DFT results

r2SCAN+U predicts that TlPbUBr6 [P-31c, No. 163] has a calculated smallest direct band-gap energy Eg,dir of 2.29 eV and a bandgap calculated with spin–orbit coupling (SOC) of 1.31 eV.
HSE06 predicts that S4O11 [P1, No. 1] has a calculated smallest direct band-gap energy Eg,dir of 4.47 eV.